Computed values

HfSSe/MoSeS bilayer; r²SCAN+rVV10 with HSE06 band edges; conduction band discontinuity ΔEc (positive if higher in the top layer) -0.428 eV
PtSTe on ZrSSe; r²SCAN+rVV10 with HSE06 band edges (remark: unreliable, as it has next to no gap); conduction band discontinuity ΔEc (positive if higher in the top layer) 0.967 eV
GaSe on HgI2; r²SCAN+rVV10 with HSE06 band edges; conduction band discontinuity ΔEc (positive if higher in the top layer) 0.515 eV
WSSe on MoSSe; r²SCAN+rVV10 with HSE06 band edges; conduction band discontinuity ΔEc (positive if higher in the top layer) 0.321 eV
MoSTe/Mo0.75W0.25S2 bilayer; r²SCAN+rVV10 with HSE06 band edges; conduction band discontinuity ΔEc (positive if higher in the top layer) 0.771 eV
MgBr2/GeSe bilayer; r²SCAN+rVV10 with HSE06 band edges; conduction band discontinuity ΔEc (positive if higher in the top layer) 0.994 eV